Simulation summary

Compound & Method & DOS at EF [per eV per atom] \\
\hline
1T-PdTe2 & r2SCAN & 0.473 \\